Computed values

At the r2SCAN level, intermetallic IrAgZn2 (space group P4/mmm, No. 123) shows a unscreened plasma energy of free electrons of 6.48 eV, a least unscreened plasma energy over polarisations of 6.18 eV, a sunlight absorbed by an opaque piece of 39 %, a daylight through a 10 nm film of 27 %, a width of hyperbolic range of 0.00 eV and a mean interband ε2 from 800 to 2500 nm of 14.
According to r2SCAN, Ca3Ni7Ga2 (space group R-3m) has a unscreened plasma energy of free electrons of 2.98 eV, a least unscreened plasma energy over polarisations of 2.36 eV, a lowest plasmon of 9.74 eV, a plasmonic quality −ε1/ε2 at 633 nm of 0.56, a sunlight absorbed by an opaque piece of 37 % and a daylight through a 10 nm film of 33 %.
At the r2SCAN level, Co2 P1 Si1 Y1 (space group I4mm, No. 107) shows a unscreened plasma energy of free electrons of 4.48 eV, a least unscreened plasma energy over polarisations of 3.89 eV, a lowest plasmon of 18.56 eV, a sunlight absorbed by an opaque piece of 49 %, a daylight through a 10 nm film of 39 % and a width of hyperbolic range of 0.00 eV.
At the r2SCAN level, La6SnBi (space group P4/mmm) shows a unscreened plasma energy of free electrons of 4.23 eV, a least unscreened plasma energy over polarisations of 4.04 eV, a lowest plasmon of 10.02 eV, a plasmonic quality −ε1/ε2 at 633 nm of 0.54, a sunlight absorbed by an opaque piece of 36 % and a daylight through a 10 nm film of 31 %.